[r2SCAN+rVV10] Cu2GaAlTe4 (I-4): magnetic moment = 0.00 μB per formula unit
[r2SCAN+D4] cubic Laves phase ZrCo2: total magnetic moment = 2.02 μB per formula unit
[DFT-r2SCAN] NaRh4As2Te (P4/mmm): net magnetic moment = 0.00 μB per formula unit
[DFT-r2SCAN] HfMoAl6 (P4/mmm): total spin moment = 0.00 μB/formula unit
[r2SCAN+rVV10] ZnBeO2 (Pmc21): net magnetic moment = 0.00 μB per formula unit
[mTASK] Mo2WIn3O12 (C2/m) (remark: another spin order may be lower): M_tot per f.u. = 1.00 Bohr magnetons
[optB88-vdW] YVSe2Te2 (P-6m2): magnetic moment = 0.00 μB per formula unit
[r2SCAN+rVV10] sulvanite-type copper vanadium selenide: total spin moment = 0.00 μB/formula unit
[r2SCAN+U] KNa2LiFe2Ti2Si8O24 (Cc): magnetic moment = 8.0 μB/formula unit
[DFT-r2SCAN] FeCo2Ni (P4/mmm): magnetic moment = 7.10 μB/formula unit
[DFT (LDA)] CoPtAl2 (P3m1) (remark: another spin order may be lower): magnetic moment = 1.06 μB per formula unit
[DFT-r2SCAN] Mn2BiBr (P3m1): net magnetic moment = 0.00 μB/formula unit
[DFT-r2SCAN] Ti4SiN3 (P6_3/mmc): total spin moment = 0.00 μB/formula unit
[DFT-HSE06] La7YCu16O32 (C2) (remark: the magnetic order is undecided): magnetic moment = 0.00 μB/formula unit
[DFT-r2SCAN] Cu4Ga3OsTe8 (P-4): total magnetic moment = 0.00 μB per formula unit
[DFT-r2SCAN] YCrS3 (Pnma) (remark: the magnetic order is undecided): total magnetic moment = 3.0 μB/formula unit
[DFT-PBE] Na2LiVO4 (Pc): magnetic moment = 0.00 μB/formula unit
[DFT-r2SCAN] Fe2Co3Ni4 (C2/m): total magnetic moment = 13.95 μB per formula unit
[DFT-r2SCAN] Al2TiO5 (aluminum titanate) (Pnma): magnetic moment = 0.00 μB/formula unit
[DFT-r2SCAN] Sc2ZrO5 (Cmcm): total magnetic moment = 0.00 μB per formula unit
[LDA (VWN)] CoPt2Ni (Cm) (remark: another spin order may be lower): total magnetic moment = 3.10 μB per formula unit
[DFT-r2SCAN] CdSnTeO6 (P312): magnetic moment = 0.00 μB/formula unit
[DFT-PBEsol] CuAu2 (I4/mmm): magnetic moment = 0.00 μB/formula unit
[DFT-PBE] Y2Te3 (yttrium(III) telluride) (P-31m): M_tot per f.u. = 0.00 Bohr magnetons
[DFT-r2SCAN] Co2Pt8ZnCd (I4/mmm) (remark: another spin order may be lower): total magnetic moment = 5.67 μB per formula unit
[r2SCAN+rVV10] Sc3BSe6 (C2/m): total magnetic moment = 0.00 μB per formula unit
[DFT-HSE06] zinc-blende ZnS (F-43m): total spin moment per formula unit = 0.00 μB
[r2SCAN+U] Ca4Mn3AlO10 (Pm): magnetic moment per formula unit = 4.00 μB
[MS-PBEl] Fe2Ru3CoAl6 (Amm2) (remark: another spin order may be lower): total spin moment = 3.18 μB per formula unit
[DFT-r2SCAN] CdFeO3 (Pnma) (remark: the magnetic order is undecided): total magnetic moment per formula unit = 0.00 μB
[DFT-PBEsol] Ir2GeSi (P21/c): total magnetic moment = 0.00 μB per formula unit
[DFT-r2SCAN] AgCuSb2S4 (P21/m): magnetic moment per formula unit = 0.00 μB